Crystal, Space group, Theory, Maximum thickness-shear electromechanical coupling coefficient k² [%], "Maximum e_31,f of a clamped film [C/m²]", max. energy harvesting FoM [GPa]
SrWN3, P1, DFT (r2SCAN), 16.1, 1.37, 10.7
LaInGeS4, P21, r2SCAN+rVV10 and r2SCAN, 2.4, 0.30, 0.55
magnesium mercury sulfide (MgHgS2), I-42d, DFT (r2SCAN), 6.0, 0.46, 1.9
Ga5P3Se3, Pmm2, DFT (r2SCAN), 0.8, 0.15, 0.23
MnFeP2O8, Pmn2_1, r2SCAN+U and HSE06, 1.0, 0.77, 8.0
lithium tantalum niobium oxide (Li4Ta3NbO12), R3, DFT (r2SCAN), 34.1, 3.38, 30.2
copper scandium oxide (Cu2Sc2O5), Pna2_1, r2SCAN and HSE06, 0.0, 0.11, 0.1
Mg2FeRuO6, R3, r2SCAN+U and HSE06, 7.9, 0.95, 4.9
Ga2GeTe, I-42d, r2SCAN+rVV10 and r2SCAN, 1.9, 0.36, 0.9